Simulation summary

When Ca4 F4 Se1 Te1 [Cmmm] is calculated with DFT-PBEsol (remark: doubtful: it relaxed to a cell whose proportions differ from the given one's by over 8%), the K0 is 62 GPa.
When Cu2 Hg1 Zr1 [Fm-3m] is calculated with PET-MAD-S 1.6 (machine-learned potential), the ΔHf is -0.14 eV atom⁻¹.
We ran r2SCAN+rVV10 on La4N2Te2S [C2/m] and found that its percent expansion of the a axis for 1% volume expansion is 0.41, its percentage b-axis strain at 1% volumetric strain is 0.26 and its Δc/c (%) per 1% ΔV/V is 0.33.
When F8 Ni3 Rb2 [C2/m] is calculated with r2SCAN+U shifted to the HSE06 gap, the zero-frequency electronic refractive index is 1.46, the high-frequency relative permittivity is 2.13, the index of refraction n for 589 nm light is 1.47, the long-wavelength birefringence is 0.012, the optical anisotropy Δn (589 nm) is 0.012 and the Abbe no. is 77.
When cubic AgTaO3 is calculated with hybrid DFT (HSE06), the theoretical smallest direct band-gap energy Eg,dir is 3.77 eV.
We ran a hydrogen-like model (on r2SCAN's band mass) on Mg on Ga's site in GaAl3P4 [P-43m] (remark: a hydrogen-like estimate) and found that its defect acceptor level above the valence band edge is 0.12 eV and its depth of the deepest CTL from the closest band edge is 0.12 eV.
When Cs2 Ga1 Hg1 I3 [Immm] is calculated with r2SCAN+rVV10, the Cs-site Vzz is -0.28 ×10²¹ V/m², the EFG asymmetry (Cs) is 0.60, the Cs NQCC (absolute value) is 0.023 MHz, the maximum cesium nuclear quadrupole resonance (NQR) frequency is 0.005 MHz, the Ga-site Vzz is -20.1 ×10²¹ V/m² and the EFG asymmetry (Ga) is 0.13.
We ran r2SCAN+U on Fe1 Ni1 O6 Te1 [P4_2nm] (at 600 K) and found that its intragrain lattice thermal conductivity along a for a grain size of 100 nm is 4.6 W/m·K, its lattice thermal conductivity along the b axis within a single 100 nm grain is 4.6 W/m·K and its c-axis κph within one 100 nm crystallite is 5.2 W/m·K.
When electrons in the conduction band of ordered Ba0.8Ca0.2F2 [I4/m] is calculated with r2SCAN + spin-orbit coupling, the peak τ-scaled power factor σS²/τ at 300 K is 4.1 ×10¹⁰ W/(m K² s), the peak τ-scaled power factor σS²/τ at 600 K is 11 ×10¹⁰ W/(m K² s) and the peak τ-scaled power factor σS²/τ at 900 K is 18 ×10¹⁰ W/(m K² s).
We ran r2SCAN+U on Au5 Bi1 Ni2 O12 [Cm] (remark: the magnetic order is undecided) and found that its highest magnetic moment on any atom is 1.67 μ_B, its volume magnetization μ0M is 0.07 T and its FM stabilisation energy against the most favourable competing order is 0.0 meV per magnetic atom.
We ran DFT (r2SCAN) on Pr3Sb5O12 [I-43m] and found that its root-mean-square displacement of Pr along one axis at 0 K is 0.034 Å, its root-mean-square displacement of Sb along one axis at 0 K is 0.035 Å and its root-mean-square displacement of O along one axis at 0 K is 0.060 Å.
We ran DFT (r2SCAN) on Ag2 Sr1 Te2 [I4/mmm] and found that its electron effective mass m* is 0.24 m_0.
When Cu1 Hf1 Zn4 [P4/mmm] is calculated with DFT (r2SCAN), the volume per atom is 14.6 Å^3/atom.
We ran DFT (r2SCAN) on Np2S3 [Pnma] and found that its volume per atom is 23.1 Å^3/atom.
We ran r2SCAN+rVV10 on Cr1 P1 S4 [P-1] and found that its rms displacement u_rms of S along [100] at T = 298 K is 0.106 Å, its RMS atomic displacement (S, b axis, 298 K) is 0.141 Å and its root-mean-square displacement of sulfur along the c axis at 298 K is 0.137 Å.
When Cu3 Li5 Ni2 O10 [P-1] is calculated with r2SCAN+U, the ΔHf is -1.37 eV atom⁻¹.